Calculated properties

| Compound | Theory | Remark | Result |
|---|---|---|---|
| film of Ta2C(10-10) (P-3m1) on Ba2TiO4(010) (P2_1/c) | r²SCAN+rVV10 | this method failed a lab check: work of separation | W_sep 1.68 J/m^2 |
| film of Pt2Si(101) (I4/mmm) on BeSiN2(010) (Pna2_1) | r²SCAN+rVV10 | this method failed a lab check: work of separation | W_sep 1.69 J/m^2 |
| film of Co(111) (Fm-3m) on Cu(111) (Fm-3m) | r²SCAN+rVV10 | - | W_sep 4.17 J/m^2; d_min (film–substrate) 2.52 Å; contact potential 0.169 eV |
| film of CaMg2Sb2(0001) (P-3m1) on BaCl2(001) (Pnma) | r²SCAN+rVV10 | - | W_sep 0.77 J/m^2; d_min (film–substrate) 2.48 Å; interface dipole 1.02 eV |
| film of Sb2Te(0001) (P-3m1) on HfO2(010) (Pbca) | r²SCAN+rVV10 | this method failed a lab check: work of separation | W_sep 0.52 J/m^2 |
| R-3m LiRhO2(10-14) on F-43m GaAs(110) | r²SCAN+rVV10 | - | W_sep 1.49 J/m^2; d_min (film–substrate) 1.93 Å; interface dipole -0.660 eV |
| F-43m NbFeSb(110) on Pm-3m BaSnO3(110) | r²SCAN+rVV10 | - | W_sep 2.44 J/m^2; d_min (film–substrate) 1.91 Å; interface dipole -0.310 eV |
| Cmcm La3TaO7(100) on Pm-3m SrTiO3(100), fit 2 | r²SCAN+rVV10 | - | W_sep 1.88 J/m^2; d_min (film–substrate) 1.91 Å; interface dipole -2.96 eV |
| film of HfS2(0001) (P-3m1) on AuI(001) (P4_2/ncm) | r²SCAN+rVV10 | - | W_sep 0.229 J/m^2; d_min (film–substrate) 3.60 Å; interface dipole 0.341 eV |
| Pnma Ca3SiO(100) on Pmmm KAuO2(011) | r²SCAN+rVV10 | - | W_sep 1.44 J/m^2; d_min (film–substrate) 2.25 Å |
| film of CaCO3(10-14) (R-3c) on AlN(11-20) (P6_3mc) | r²SCAN+rVV10 | - | W_sep 1.30 J/m^2; d_min (film–substrate) 1.49 Å; interface dipole -0.684 eV |
| film of BaMg2As2(0001) (P-3m1) on ZnS(110) (F-43m) | r²SCAN+rVV10 | - | W_sep 0.817 J/m^2; d_min (film–substrate) 2.41 Å; interface dipole -1.53 eV |
| film of Ca(100) (Fm-3m) on Bi2TeO5(100) (Aem2) | r²SCAN+rVV10 | this method failed a lab check: work of separation | W_sep 4.73 J/m^2 |
| Ti(0001) on a BaO-terminated cubic perovskite-structured BaZrO3(001) substrate | r²SCAN+rVV10 | this method failed a lab check: a work of adhesion's change between two substrates | W_sep 1.44 J/m^2; interfacial work of adhesion (bounded above by 2γ of the metal) 1.44 J/m^2; equilibrium contact angle 114 deg |
| I4/mcm KInTe2(100) on P-3m1 BaMg2P2(0001) | r²SCAN+rVV10 | - | W_sep 0.358 J/m^2; d_min (film–substrate) 2.89 Å; interface dipole 0.0414 eV |
| film of CaO(100) (Fm-3m) on TbN(100) (Fm-3m) | r²SCAN+rVV10 | - | W_sep 2.22 J/m^2; d_min (film–substrate) 2.41 Å; interface dipole -1.13 eV |